First-principles data

* CuHg$_2$BS$_4$ (I$\bar{4}$): SOGGA11-X median energy of the optical transitions 7.707 eV